Calculated properties

* CaMg2I6 (space group C2/m): MACE-MPA-0+D3(BJ) (machine-learned potential) conventional cell volume (18 atoms) 644.5 Å³